Crystal  Symmetry  System  Method  Remark  Result
BaSnSi₃O₉  P6̄c2  K-for-Ba substitution (KBa)  r2SCAN with HSE06 band edges  further charges may be stable  300 K emission peak width (FWHM) for capture of a CBM electron by the 0 charge state 0.78 eV
Ca2ZnBiAs  P21/m  -  r2SCAN+rVV10 shifted to the HSE06 gap  -  computed onset energy in excess of the band gap E_g 0.17 eV; photon energy at which the direct absorption coefficient reaches 10 μm⁻¹ 1.78 eV; α_direct at λ = 589 nm 26 per μm; η_max of an ideal 0.5 μm thick solar cell (direct transitions only) 20.7 %
ZrWN2  C2/m  -  DFT-r2SCAN  -  volume per atom 11 Å³/atom
Cs₃Tl₂Br₅Cl₂  I4/mmm  -  r2SCAN+rVV10  -  occupied Br 4p band centre relative to E_F -2.75 eV; Cl 3p electron count per atom (filled states) 5.6; occupied Cl 3p band centre relative to E_F -2.52 eV
Sr₃Fe₃TaSi₂O₁₄  P321  -  r2SCAN+U  -  hole effective density of states (Nv) at room temperature 1.2e+20 per cm³; VB1–VB2 splitting in the spin channel of the VBM 0.06 eV; energy offset to the valence-band maximum of the other spin channel 0.27 eV
KCeUS₄  Imma  -  r2SCAN+rVV10  -  VB1–VB2 splitting in the spin channel of the VBM 0.40 eV; energy offset to the valence-band maximum of the other spin channel 0.02 eV
NiRu  P4/mmm  fixed NiPt cell  LDA (VWN)  -  DOS near E_F (about ±0.2 eV) 1.519 states/eV per atom; average v_F 3.509 10⁵ m/s; largest local magnetic moment (spin contribution) 0.000 μB
ZnAlAsS  R3m  -  HSE06 with spin-orbit coupling where it matters, over all directions  -  average electron effective mass 0.21 m0
zinc-blende GaSb  F-43m  Te on Sb's site next to a vacancy of Sb  DFT-HSE06  the host may rearrange around Te_Sb–v_Sb(+2); Te_Sb–v_Sb can rearrange into a lower defect; shallow levels aren't counted  upper limit of the stable charge-state range 2 e
Cs₃CaIn₂Br₉  P3̄m1  -  r2SCAN+rVV10  -  electric field gradient V_zz at Ca 0.12 ×10²¹ V/m²; asymmetry parameter of the electric field gradient at Ca 0.00; Ca NQCC (absolute value) 0.120 MHz; position of the highest-frequency peak in the calcium NQR spectrum 0.026 MHz; electric field gradient V_zz at In 0.61 ×10²¹ V/m²; asymmetry parameter of the electric field gradient at In 0.00
La5Si2As2  Cmce  -  r2SCAN+rVV10  -  elastic tensor component C44 28.3 GPa; elastic tensor component C55 33.7 GPa; elastic tensor component C66 13.7 GPa
GaAl₂N₃  Immm  at 4 gigapascals  PET-OMat-S+D3(BJ) (machine-learned potential)  -  volume per atom 9 Å³/atom
Sc2WB6  P6/mmm  -  DFT-r2SCAN  metallic, and in good metals electrons carry most of the heat  κ_el at room temperature from the Wiedemann–Franz relation 57 W m-1 K-1; bulk-to-shear modulus ratio 1.01; longitudinal elastic wave velocity (v_l) 9.19 km/s; transverse acoustic velocity 6.00 km/s; average sound velocity 6.58 km/s; Debye temperature T_D 932 K; minimal lattice thermal conductivity (k_min) 2.7 W m-1 K-1
Zn2FeV3O8  R-3m  -  r2SCAN+U  -  m_e* (DOS) 8.1 m0; effective density of states in the conduction band at room temperature 5.8e+20 per cm³; CB1–CB2 separation within the CBM spin channel 0.05 eV; opposite-spin CB edge relative to the overall CB minimum 0.91 eV; m_h 4.0 m0; density-of-states mass m_d* for holes 8.6 m0
InGaZnO₄  P2/m  vacancy–H complex (Va_In–Hᵢ), modeled as an ordered alloy  PBE0  -  (1-/2-) level relative to the valence band maximum 1.63 eV
BaMnF₅  P2₁2₁2₁  -  r2SCAN+U  -  electric field gradient V_zz at Ba 2.60 ×10²¹ V/m²; asymmetry parameter of the electric field gradient at Ba 0.77; Ba NQCC (absolute value) 14.9 MHz; position of the highest-frequency peak in the barium NQR spectrum 8.13 MHz; electric field gradient V_zz at Mn -5.61 ×10²¹ V/m²; asymmetry parameter of the electric field gradient at Mn 0.29
Y4Ir2Ga  R-3m  -  DFT-r2SCAN  -  electric field gradient V_zz at Ga -0.78 ×10²¹ V/m²; asymmetry parameter of the electric field gradient at Ga 0.00; Ga NQCC (absolute value) 3.22 MHz; position of the highest-frequency peak in the gallium NQR spectrum 1.61 MHz
Sc₅MgRh₆  Immm  -  DFT-r2SCAN  -  ρ × λ (worst axis) 21.4 ×10⁻¹⁶ Ω m²
MgTaIr₂(001) surface  I4/mmm  top layer a half-occupied layer of MgTa, then 2 Ir  DFT-r2SCAN  -  surface energy γ 2.8 J/m²
Gd₃WO₆Cl₃  P6₃/m  -  DFT-r2SCAN  -  rms vibrational amplitude of gadolinium along a single axis at T = 0 K 0.033 Å; rms vibrational amplitude of tungsten along a single axis at T = 0 K 0.026 Å; rms vibrational amplitude of oxygen along a single axis at T = 0 K 0.054 Å; rms vibrational amplitude of chlorine along a single axis at T = 0 K 0.053 Å
MgBe2Se3  Cc  holes  HSE06 + SOC  -  maximum PF/τ at room temperature 7.8 ×10¹⁰ W/(m K² s); maximum PF/τ at 600 K 24 ×10¹⁰ W/(m K² s); maximum PF/τ at 900 K 41 ×10¹⁰ W/(m K² s)
Pm3̄m KZnF₃(100) deposited on Fd3̄m ZnCr₂O₄(100)  -  -  r2SCAN+rVV10  -  shortest interfacial contact distance 1.85 Å; interface dipole potential step ΔV -1.70 eV
ScNiPt₂  I4/mmm  -  DFT-r2SCAN  -  electronic density of states N(E_F) with SO coupling 0.74 per eV per atom; cohesion energy calculated with SO coupling 5.53 eV atom⁻¹
NaBa4Ru3O12  P63mc  -  DFT-r2SCAN  without LO-TO splitting  highest-frequency Γ mode without LO–TO splitting 781 cm⁻¹